## MnScInSe₃ (space group Cmcm)
r²SCAN+rVV10 results
E above hull: 64 meV/atom
atomization energy per atom: 4.25 eV/atom
mass per unit volume: 5.18 g/cm^3

## alpha-AgGaO₂ (space group R-3m), [0001] axis strained uniaxially by -2%
PBEsol results
lowest zone-centre optic mode frequency (negative when imaginary): 83.34 cm^-1
κl,avg (300 K): 25.01 W/mK
phonon thermal conductivity perpendicular to the c-axis at 300 K: 21.00 W/mK
lattice thermal conductivity κL along c at 300 K: 33.03 W/mK
directionally averaged lattice thermal conductivity at 300 K without isotope scattering: 25.38 W/mK

## CrGeON (space group P4/nmm)
r²SCAN+rVV10 results
mean atoms-in-molecules (AIM) charge on Cr: 1.41 e
mean atoms-in-molecules (AIM) charge on Ge: 1.31 e
mean atoms-in-molecules (AIM) charge on O: -1.29 e
mean atoms-in-molecules (AIM) charge on N: -1.44 e

## BaSr₂In₄O₉ (space group R32)
SevenNet-l3i5 (machine-learned potential) results
remark: doubtful: the cell and its end members may not have kept one structure
mixing energy relative to Ba₃In₄O₉ and Sr₃In₄O₉ in the R32 structure: -3.411 meV/atom

## Sr₂Pt₃O₈ (space group C2/m), p-type transport
r²SCAN with spin–orbit coupling results
remark: The undoped crystal's own electrons and holes change the coefficient by 10 μV/K or more up to 10¹⁸ per cm³ at 900 K, and the second set's often at heavier doping and lower temperature too. Those values hang on the gap, and on giving electrons and holes the same relaxation time. r2SCAN usually makes a gap too narrow. HSE06 gives these bands a gap of 2.90 eV
thermoelectric power (TEP) at 300 K with doping of 1e+18 per cubic centimetre: 686 μV/K
thermoelectric power (TEP) at 300 K with doping of 1e+19 per cubic centimetre: 488 μV/K
thermoelectric power (TEP) at 300 K with doping of 1e+20 per cubic centimetre: 290 μV/K
thermoelectric power (TEP) at 300 K with doping of 1e+21 per cubic centimetre: 103 μV/K

## Na2Si2O5 (space group P21/c)
r2SCAN results
shear modulus μ: 34 GPa
Young's modulus of elasticity: 80 GPa
measured: Na2Si2O5 (amorphous): shear modulus 22.9 GPa, Young's modulus 60.3 GPa

## AlScGe₂O₇ (space group C2)
MS1 results
mh* (harmonic average over directions): 3.555 m_0

## Ca₂Al₃Si₄ (space group Cmc2₁)
r2SCAN results
calculated energy band gap: 0.00 eV
measured: band gap 0 eV (a metal, no gap)

## CsSmMo₂O₈ (space group P-3m1)
r²SCAN shifted to the HSE06 gap results
ordinary index no at 589 nm (E ⊥ c): 1.78
refractive index at 589 nm for light polarized along c: 1.82

## RbNa₂PuF₆ (space group R3)
r²SCAN+U results
electric field gradient Vzz at Rb: 4.20 ×10²¹ V/m²
asymmetry parameter of the electric field gradient at Rb: 0.10
magnitude of CQ(Rb): 13.6 MHz
highest pure quadrupole resonance frequency of rubidium: 6.79 MHz

## Fe2CuAl3 (space group P4/mmm)
LDA results
net magnetization: 0.04 μB/atom

## CaYIr (space group F-43m), 193Ir Mössbauer spectrum
r2SCAN results
Ir isomer shift relative to Ir metal: 2.71 mm/s
iridium quadrupole splitting Δ: 0.00 mm/s

## LaTaO₄ (space group P2/c)
r2SCAN results
lowest zone-centre optic mode frequency (negative when imaginary): 101.7 cm^-1
κl,avg (300 K): 6.111 W/mK
directionally averaged lattice thermal conductivity at 300 K without isotope scattering: 6.113 W/mK

## a-Al₅₀N₅₀, Au_Al center, site-to-site average
HSE06 results
remark: this method failed its lab check in oxides; a learned potential made the glass
E(+/0) - E_VBM: 0.51 eV
E_CBM - E(+/0): 3.00 eV
E(0/-) - E_VBM: 1.35 eV
E_CBM - E(0/-): 2.17 eV
E(-/2-) - E_VBM: 1.68 eV
E_CBM - E(-/2-): 1.84 eV

## amorphous Hf59La41 oxide
r2SCAN results
remark: a learned potential made the glass
static dielectric constant: 21.739

## ScInTe₃ (space group Cmc2₁), two-dimensional crystal, 1-layer-thick film
r²SCAN+rVV10 results
energy of cleavage: 0.26 J m-2

## Tl2TeS3 (space group Pnma)
r²SCAN+rVV10 results
ω_max: 349 cm^-1
arithmetic mean of the phonon frequencies: 128 cm^-1
Debye temperature θD from the average phonon frequency: 245 K
maximum phonon gap width Δω_max: 83 cm^-1
zero-point energy: 23.8 meV/atom
constant-volume specific heat capacity at 298 K: 0.226 J/(g K)

## Cs₂CdBr₄ (space group P2₁/c)
r²SCAN+rVV10 results
average volume of cesium atoms by Bader partitioning: 39.9 Å³
average volume of cadmium atoms by Bader partitioning: 20.7 Å³
average volume of bromine atoms by Bader partitioning: 43.2 Å³

## Sc₆Ni₂As (space group Immm)
r2SCAN results
DOS(EF): 0.82 per eV per atom

## Sr2MgRh4Sn3 (space group P-4m2)
r2SCAN results
formation energy from the elements: -0.66 eV/atom

## Ti₃Co₂Ir (space group P4/mmm)
r²SCAN with spin–orbit coupling results
Co orbital moment for magnetization along the c axis: 0.042 Bohr magnetons
Ir orbital moment for magnetization along the c axis: -0.005 Bohr magnetons
m_orb(Co) for M ∥ a: 0.039 Bohr magnetons

## Ba₂ZnSe₂F₂ (space group P-4m2)
r2SCAN results
remark: signs depend on the cell's orientation
nonlinear optical coefficient d31: 3.04 pm/V

## HfTi2C2 (space group R-3m)
PBEsol results
lowest zone-centre optic mode frequency (negative when imaginary): 174.4 cm^-1

## K₂CrH₅ (space group P4/mmm)
r2SCAN results
E above hull: 0.0 meV/atom
atomization energy per atom: 2.37 eV/atom
mass per unit volume: 1.76 g/cm^3